Computed values

Crystal  Symmetry  System  measured  Method  Remark  εs
KBiSSe  R3m, #160  -  -  DFT-PBEsol  -  32
K2CaCl4  C2/m, #12  -  -  DFT-r2SCAN  -  6
Rb2Ag2ThO4  C2/m, #12  -  -  DFT-r2SCAN  -  10
Sr2BN2F  Pnma  -  -  DFT-r2SCAN  -  10
SrAl2Te4  I422, #97  -  -  DFT-PBEsol  -  13
CsHO  Cmc2_1, #36  +3% biaxial strain in the (001) plane  -  r²SCAN+D3(BJ)  -  12
Ce3CoAlS7  P6_3, #173  -  -  PBEsol+U  -  18
CsNaZn2P2  P-3m1, #164  -  -  DFT-PBEsol  doubtful  15
NaBrO2·3H2O  P-1  -  -  r²SCAN and r²SCAN+rVV10  -  5
CsNa2As  Fm-3m, #225  -  -  DFT-PBEsol  doubtful  34
wurtzite-derived Zn2PN3  -  +2% uniaxial strain along [100]  -  DFT-PBEsol  -  11
La2Y5Ac4ScO18  P2_1/c, #14  -  -  DFT-r2SCAN  -  36
CaO  -  -  static permittivity = 11.8 (ceramic, at 1 MHz)  DFT-PBEsol  -  16
Na2Mn2Se3  C2/c  -  -  r²SCAN and HSE06  -  9
SrVMoO6  P1, #1  -  -  r²SCAN+U and HSE06  -  19
Cs2PbCl6  P-3m1, #164  -  -  DFT-PBEsol  -  8
Ca3SbBr3  Pm-3m, #221  -  -  DFT-r2SCAN  -  11
LuVO3 perovskite  -  -  -  PBEsol+U  -  19
CuAu-ordered GaAlAs2  P-4m2  -  -  r²SCAN+rVV10  -  12
ScAsS2  P1, #1  -  -  DFT-r2SCAN  -  12
Ba2ZnSi2O7  C2/c, #15  -  static permittivity = 7.5 (ceramic, at microwave frequency)  DFT-HSE06  -  10
PbB2S4  I422, #97  -  -  DFT-r2SCAN  -  26
V2O5  Pmmn, #59  -  static permittivity = 14  DFT-HSE06  -  13
PbO  P4/nmm, #129  -  static permittivity = 25.9 (tetragonal)  DFT-PBE  -  14